Simulation summary

tetragonal KNaEuNbO5 (P4/nmm) by r2SCAN => isochoric specific heat capacity (298 K) 0.470 J/(g K)
monoclinic Al5P2As3 (100) (C2), 13.3 Å thick layer by HISS+SOC => calculated electronic band gap 1.03 eV